| Compound | Space group | System | Theory | Remark | Result |
|---|---|---|---|---|---|
| Cu₇In₃ with Sn substituted for 2 of the 12 In atoms | - | - | r²SCAN | - | volume change on formation from the elements -9.50 %; formation energy (E_form) -0.0324 eV/atom; energy relative to competing phases 0.0044 eV/atom |
| MnPd8Te2 | C2/m | - | r²SCAN | - | energy above the convex hull 21 meV per atom; cohesive energy of the solid 4.01 eV atom⁻¹; DOS at E_F 0.39 per eV per atom; bare Sommerfeld coefficient 10.0 mJ/(mol K²); theoretical density 10.43 g/cm^3; heat of formation with spin-orbit effects included -0.309 eV atom⁻¹ |
| cobalt gallium selenide Co₂Ga₂Se₅ | P3̄m1, no. 164 | - | PBEsol+DMFT | - | electronic specific heat coefficient 45.414 mJ/(mol K²) |
| titanium tin nitride Ti₂SnN | R3m, no. 160 | - | PBEsol+DMFT | - | electronic specific heat coefficient 6.788 mJ/(mol K²) |
| intermetallic Rh₆Ir₂Pt | C2/m, no. 12 | - | r²SCAN | - | energy above the convex hull 3 meV per atom; cohesive energy of the solid 5.87 eV atom⁻¹; DOS at E_F 1.19 per eV per atom; bare Sommerfeld coefficient 25.29 mJ/(mol K²); theoretical density 15.79 g/cm^3; heat of formation with spin-orbit effects included -0.039 eV atom⁻¹ |
| La3IrIn3Si2 | P-62m | - | r²SCAN | - | energy above the convex hull 93 meV per atom; cohesive energy of the solid 4.70 eV atom⁻¹; DOS at E_F 0.27 per eV per atom; bare Sommerfeld coefficient 5.67 mJ/(mol K²); theoretical density 7.70 g/cm^3; heat of formation with spin-orbit effects included -0.758 eV atom⁻¹ |
| calcium nickel zinc phosphide Ca₃Ni₂Zn₂P₄ | P3̄m1, no. 164 | - | r²SCAN | - | energy above the convex hull 38 meV per atom; cohesive energy of the solid 3.84 eV atom⁻¹; DOS at E_F 0.35 per eV per atom; bare Sommerfeld coefficient 9.0 mJ/(mol K²); theoretical density 4.08 g/cm^3 |
| a-SiCN (atomic ratio Si:C:N = 8:83:9, ρ = 2.609 g/cm³) | - | - | r2SCAN+rVV10 | a learned potential made the glass | vibrational entropy at 300 K 0.760 k_B per atom; zero-point energy (ZPE) 154 meV per atom |
| Y₆C₂I₇ | C2/m, no. 12 | - | r2SCAN+rVV10 | - | energy above the convex hull 0.0 meV per atom; cohesive energy of the solid 4.75 eV atom⁻¹; DOS at E_F 0.26 per eV per atom; bare Sommerfeld coefficient 9.3 mJ/(mol K²); theoretical density 5.46 g/cm^3; heat of formation with spin-orbit effects included -1.289 eV atom⁻¹ |
| LaSc₂NiRh₂Sn₃ | Amm2, no. 38 | - | r²SCAN | - | energy above the convex hull 94 meV per atom; cohesive energy of the solid 4.91 eV atom⁻¹; DOS at E_F 0.45 per eV per atom; bare Sommerfeld coefficient 9.45 mJ/(mol K²); theoretical density 7.90 g/cm^3; heat of formation with spin-orbit effects included -0.768 eV atom⁻¹ |
| nickel vanadium telluride NiVTe | P3̄m1, no. 164 | - | r2SCAN+rVV10 | - | energy above the convex hull 157 meV per atom; cohesive energy of the solid 4.39 eV atom⁻¹; DOS at E_F 0.74 per eV per atom; bare Sommerfeld coefficient 5.22 mJ/(mol K²); theoretical density 7.08 g/cm^3; heat of formation with spin-orbit effects included -0.264 eV atom⁻¹ |
| Ag3BiTe4 | Pmn21 | - | r2SCAN+rVV10 | - | energy above the convex hull 148 meV per atom; cohesive energy of the solid 2.74 eV atom⁻¹; DOS at E_F 0.65 per eV per atom; bare Sommerfeld coefficient 12.32 mJ/(mol K²); theoretical density 6.51 g/cm^3; heat of formation with spin-orbit effects included 0.027 eV atom⁻¹ |
| cobalt silicide Co₂Si | Fm3̄m, no. 225 | -1% biaxial strain in the (001) plane | PBEsol+DMFT | - | electronic specific heat coefficient 16.155 mJ/(mol K²) |
| lanthanum iridium gold germanide La₂Ir₃AuGe₄ | P4̄m2, no. 115 | - | r²SCAN | - | energy above the convex hull 64 meV per atom; cohesive energy of the solid 5.59 eV atom⁻¹; DOS at E_F 0.48 per eV per atom; bare Sommerfeld coefficient 11.4 mJ/(mol K²); theoretical density 11.55 g/cm^3; heat of formation with spin-orbit effects included -0.770 eV atom⁻¹ |
| intermetallic TaNb₅ | C2/m, no. 12 | - | PBEsol+DMFT | - | electronic specific heat coefficient 22.992 mJ/(mol K²) |
| intermetallic ReFe₂In | Fm3̄m, no. 225 | on the lattice of MnFe2In | PBEsol+DMFT | - | electronic specific heat coefficient 64.04 mJ/(mol K²) |
| intermetallic MnCu₁₄Au | Amm2, no. 38 | - | r²SCAN | - | energy above the convex hull 51 meV per atom; cohesive energy of the solid 3.82 eV atom⁻¹; DOS at E_F 0.30 per eV per atom; bare Sommerfeld coefficient 11.2 mJ/(mol K²); theoretical density 9.77 g/cm^3; heat of formation with spin-orbit effects included 0.004 eV atom⁻¹ |
| ScWC2 | P63/mmc | - | r²SCAN | - | energy above the convex hull 19 meV per atom; cohesive energy of the solid 7.26 eV atom⁻¹; DOS at E_F 0.74 per eV per atom; bare Sommerfeld coefficient 6.96 mJ/(mol K²); theoretical density 9.48 g/cm^3; heat of formation with spin-orbit effects included -0.442 eV atom⁻¹ |
| potassium lanthanum sulfide KLa₂S₃ | P6₃/mmc, no. 194 | - | r2SCAN+rVV10 | - | energy above the convex hull 27 meV per atom; cohesive energy of the solid 5.37 eV atom⁻¹; DOS at E_F 0.29 per eV per atom; bare Sommerfeld coefficient 4.08 mJ/(mol K²); theoretical density 4.17 g/cm^3 |
| Ag₂AlTeSe₄ | P1, no. 1 | - | r2SCAN+rVV10 | - | energy above the convex hull 118 meV per atom; cohesive energy of the solid 3.20 eV atom⁻¹; DOS at E_F 0.37 per eV per atom; bare Sommerfeld coefficient 6.88 mJ/(mol K²); theoretical density 5.55 g/cm^3; heat of formation with spin-orbit effects included -0.269 eV atom⁻¹ |
| erbium rhodium germanide Er₅Rh₄Ge₁₀ | P4/mbm, no. 127 | - | r²SCAN | - | energy above the convex hull 0.0 meV per atom; DOS at E_F 0.34 per eV per atom; bare Sommerfeld coefficient 15.2 mJ/(mol K²); theoretical density 9.24 g/cm^3 |
| Hg2TeI | Ima2 | - | r2SCAN+rVV10 | - | energy above the convex hull 94 meV per atom; cohesive energy of the solid 1.52 eV atom⁻¹; DOS at E_F 0.09 per eV per atom; bare Sommerfeld coefficient 0.84 mJ/(mol K²); theoretical density 7.80 g/cm^3; heat of formation with spin-orbit effects included -0.149 eV atom⁻¹ |
| W₂OF₈ | P1, no. 1 | - | r2SCAN+U+rVV10 | - | C_V,m at 50 K 57 J/(mol K); C_V,m at 100 K 117 J/(mol K); C_V,m at 200 K 184 J/(mol K); C_V,m at 298 K 219 J/(mol K); C_V,m at 600 K 256 J/(mol K); C_V,m at 1000 K 267 J/(mol K) |
| amorphous Ca40Si38Al22 oxynitride with 33% N | - | - | r2SCAN+rVV10 | a learned potential made the glass | vibrational entropy at 300 K 1.89 k_B per atom; zero-point energy (ZPE) 86.7 meV per atom |
| CuAuSn2 | P-3m1 | - | r²SCAN | - | energy above the convex hull 0.0 meV per atom; cohesive energy of the solid 3.54 eV atom⁻¹; DOS at E_F 0.32 per eV per atom; bare Sommerfeld coefficient 3.00 mJ/(mol K²); theoretical density 10 g/cm^3; heat of formation with spin-orbit effects included -0.086 eV atom⁻¹ |
| Co3Ni | Pmmn | (100) surface, 4.0 Å film | PBEsol+DMFT | - | electronic specific heat coefficient 88.52 mJ/(mol K²) |
| Sn₄As₃Se | Cmmm, no. 65 | - | r2SCAN+rVV10 | - | energy above the convex hull 35 meV per atom; cohesive energy of the solid 3.37 eV atom⁻¹; DOS at E_F 0.36 per eV per atom; bare Sommerfeld coefficient 6.80 mJ/(mol K²); theoretical density 6.69 g/cm^3; heat of formation with spin-orbit effects included -0.149 eV atom⁻¹ |
| amorphous Sn64In36 oxide | - | - | r2SCAN+rVV10 | a learned potential made the glass | vibrational entropy at 300 K 2.48 k_B per atom; zero-point energy (ZPE) 66.0 meV per atom |
| intermetallic CaCuAu | P6̄m2, no. 187 | - | r²SCAN | - | energy above the convex hull 83 meV per atom; cohesive energy of the solid 3.62 eV atom⁻¹; DOS at E_F 0.35 per eV per atom; bare Sommerfeld coefficient 2.46 mJ/(mol K²); theoretical density 7.93 g/cm^3; heat of formation with spin-orbit effects included -0.494 eV atom⁻¹ |
| intermetallic Rh₄CuIn₃ | P4/mmm, no. 123 | - | r²SCAN | - | energy above the convex hull 11 meV per atom; cohesive energy of the solid 4.50 eV atom⁻¹; DOS at E_F 0.41 per eV per atom; bare Sommerfeld coefficient 7.68 mJ/(mol K²); theoretical density 10.97 g/cm^3 |
| MgGeO₃ ilmenite | - | - | r2SCAN, quasi-harmonic to first order, at constant pressure, with the electrons' part, if any | - | C_p(300 K) from r2SCAN 89.0 J/(mol K) |
| intermetallic Hf₂Pt₉Ga | P4/mmm, no. 123 | - | r²SCAN | - | energy above the convex hull 0.0 meV per atom; cohesive energy of the solid 6.50 eV atom⁻¹; DOS at E_F 0.34 per eV per atom; bare Sommerfeld coefficient 9.7 mJ/(mol K²); theoretical density 19.22 g/cm^3; heat of formation with spin-orbit effects included -0.909 eV atom⁻¹ |